crystal; symmetry; method; result
MgCdTeSe; Cc; r2SCAN+rVV10; "mean on-site force constant Φii of Mg 89 N/m; mean on-site force constant Φii of Cd 82 N/m; mean on-site force constant Φii of Te 104 N/m; mean on-site force constant Φii of Se 110 N/m"
AsBaFMg; P4/nmm; r2SCAN meta-GGA; "mean on-site force constant Φii of Ba 84 N/m; mean on-site force constant Φii of Mg 94 N/m; mean on-site force constant Φii of As 99 N/m; mean on-site force constant Φii of F 56 N/m"
CdCu2S2Se2Sn; Fmm2; r2SCAN meta-GGA; "mean on-site force constant Φii of Cu 56 N/m; mean on-site force constant Φii of Cd 87 N/m; mean on-site force constant Φii of Sn 187 N/m; mean on-site force constant Φii of Se 127 N/m; mean on-site force constant Φii of S 130 N/m"
K4La3NpSe8; R-3m; r2SCAN+rVV10; "mean on-site force constant Φii of K 34 N/m; mean on-site force constant Φii of La 116 N/m; mean on-site force constant Φii of Np 115 N/m; mean on-site force constant Φii of Se 75 N/m"